[r²SCAN] BiMgO3 (010) (space group P2_1/c), outermost layer O, subsurface 2 O: empty surface states below conduction bottom = 0.24 eV, tensile surface stress averaged over directions = 3.6 N/m
[HISS] Rb2CuAgZn2Se4 (space group C2/m): volume = 27 Å³ per atom
[HSE06] HfZrO4 (space group Pc), Ta on Hf's site next to interstitial H, an ordered alloy (remark: some electrons of Ta_Hf–H_i(-3) may be the host's own): net spin moment (charge -3) = 1 μB
[r²SCAN] Hf4CuP (space group P4/mcc): interband ε2 (0.5 eV) = 62, interband ε2 (0.75 eV) = 57, interband ε2 (1 eV) = 46, interband ε2 (1.25 eV) = 31, interband ε2 (1.5 eV) = 23, interband ε2 (2 eV) = 18
[r2SCAN+U] K2NaTiF6 (space group Immm): effective density of valence states at 300 K = 8.1e+20 per cm³
[r²SCAN] YPtCuGa2 (space group P4/nmm): elastic constant (C11) = 137 GPa, elastic constant (C12) = 106 GPa, elastic constant (C13) = 111 GPa, elastic constant (C33) = 158 GPa, elastic constant (C44) = 32.7 GPa, elastic constant (C66) = 28.5 GPa
[r²SCAN] ScO2 (space group P-1), +1% axial strain in the [001] direction: lattice constant a = 3.472 Å, lattice constant b = 5.232 Å, lattice constant c = 6.136 Å, density = 3.879 g/cm³, mean distance to the nearest neighbour = 1.907 Å, shortest distance from Sc to its first shell of neighbours = 2.037 Å
[r²SCAN] AlSiCN (space group P3m1): computed non-polar reference's band gap = 1.53 eV
[r²SCAN] WNi2RhPt (space group P2_1/m): mean Bader basin volume (W) = 13.1 Å³, mean Bader basin volume (Ni) = 10.9 Å³, mean Bader basin volume (Rh) = 14.4 Å³, mean Bader basin volume (Pt) = 16.4 Å³
[r²SCAN] Ruddlesden-Popper Ba2SnO4 (space group I4/mmm): band gap's slope at 300 K (by vibrations at a fixed lattice) = -0.82 meV/K, band gap's zero point shift (by vibrations at a fixed lattice) = -424 meV, band gap's shift at 300 K (by vibrations at a fixed lattice) = -557 meV
[r2SCAN+rVV10] C2H3N3O5SZn2 (space group Pnma): electron density of states mass = 6.6 m_e, effective density of conduction states at 300 K = 4.3e+20 per cm³, distance to the next conduction band = 0.00 eV, hole mass = 3.4 m_e, hole density of states mass = 8.1 m_e, effective density of valence states at 300 K = 5.8e+20 per cm³
[r²SCAN] ordered Sc0.125Al0.875N (space group Cm) (remark: signs depend on the cell's orientation): piezoelectric stress coefficient (e31) = -0.01 C/m², piezoelectric stress coefficient (e32) = 0.08 C/m², piezoelectric stress coefficient (e33) = -0.06 C/m², piezoelectric stress coefficient (e35) = -0.29 C/m²
[r²SCAN] Ba2PaPuO6 (space group P2_1/c): nearest neighbours (Pa–O) = 2.18 Å, nearest neighbours (Pu–O) = 2.33 Å, nearest neighbours (Ba–O) = 2.68 Å
[r²SCAN] MgB2C2 (space group Cmce): mean phonon frequency (Mg) = 272 cm-1, mean phonon frequency (B) = 795 cm-1, mean phonon frequency (C) = 732 cm-1
[r²SCAN] AgCuZrS3 (space group Pnma): distance to the next valence band = 0.00 eV
[r²SCAN] WMnRhIr (space group Pmmm): net magnetic moment = 0.5 μB per atom
[r²SCAN] KMgP (space group P4/nmm) (remark: without LO-TO splitting): highest zone-center phonon frequency = 347 cm⁻¹
[r²SCAN] Ca2ScRh4Sb3 (space group P-4m2): colour CIELAB (L*) = 73, colour CIELAB (a*) = 2, colour CIELAB (b*) = 0.00, colour CIELAB (C*) = 2
[LDA] ordered Sn0.625Ge0.375O (space group P4mm): computed smallest direct gap = 0.689 eV
[r2SCAN + spin-orbit coupling] AgCuIn2Te4 (space group I-4), holes (remark: The undoped crystal's own electrons and holes change the coefficient by 10 μV/K or more up to 10¹⁸ per cm³ at 600 K and up to 10¹⁹ at 900 K, and the second set's often at heavier doping and lower temperature too. Those values, of which some even have their sign reversed, hang on the gap, and on giving electrons and holes the same relaxation time. r2SCAN usually makes a gap too narrow. HSE06 gives these bands a gap of 0.75 eV): Seebeck coefficient at 600 K (doping 1e+18 per cm³) = 124 μV/K, Seebeck coefficient at 600 K (doping 1e+19 per cm³) = 343 μV/K, Seebeck coefficient at 600 K (doping 1e+20 per cm³) = 173 μV/K, Seebeck coefficient at 600 K (doping 1e+21 per cm³) = 66 μV/K
[r²SCAN] ZrPt6Cu5 (space group Cmmm): absorption of a small sphere in water (400 to 700 nm) = 13 μm²/μm³, absorption of a small sphere in water (700 to 1350 nm) = 4.7 μm²/μm³
[r²SCAN] HfTiMoNi (space group F-43m): mean Bader basin volume (Hf) = 14.1 Å³, mean Bader basin volume (Ti) = 10.5 Å³, mean Bader basin volume (Mo) = 21.2 Å³, mean Bader basin volume (Ni) = 16.8 Å³
[r2SCAN+rVV10 with HSE06 band edges] AgBi2Se3Cl (space group P2_1/m), F-for-Se substitution, Wyckoff 2e, x = 0.69, y = 0.25, z = 0.59: transition level above valence band (+1/0) = 1.10 eV, transition level below conduction band (+1/0) = 0.00 eV
[PBEsol] Mg2Y2LuIn (space group P-3m1), ε_biax = -1.5% in the (0001) plane: lowest optical phonon at the zone centre (negative if imaginary) = 78.10 cm⁻¹
[HSE06] ordered Hf0.75Zr0.25O2 (space group P-1): computed band gap = 4.8 eV
[HSE06 + spin-orbit coupling] Al2HfO5 (space group Cmcm), n-type carriers: Seebeck coefficient at 600 K (doping 1e+18 per cm³) = -545 μV/K, Seebeck coefficient at 600 K (doping 1e+19 per cm³) = -353 μV/K, Seebeck coefficient at 600 K (doping 1e+20 per cm³) = -202 μV/K, Seebeck coefficient at 600 K (doping 1e+21 per cm³) = -95 μV/K
[r²SCAN] Ti3SnC (space group Cmcm): elastic constant (C44) = 96.1 GPa, elastic constant (C55) = 103 GPa, elastic constant (C66) = 98.7 GPa
[rVV10] HfZrSe2Te2 (space group P3m1): density of states within about 0.4 eV of the Fermi level = 0.259 states/eV per atom
[r²SCAN] CoAl/3C-SiC (110) interface: interface energy = 2.96 J/m²
[r²SCAN] CaSnGeO5 (space group C2/c): field gradient Vzz (Ge) = 2.52 ×10²¹ V/m², field gradient's asymmetry (Ge) = 0.94, quadrupole coupling size (Ge) = 12.0 MHz, highest NQR line (Ge) = 1.84 MHz
[PET-OMAD-S+D3(BJ) (machine-learned potential)] BiSbS3 (space group Pmn2_1): lowest optical phonon at the zone centre (negative if imaginary) = 32.41 cm⁻¹
[r²SCAN] La2PdCu (space group Amm2): bulk modulus = 58 GPa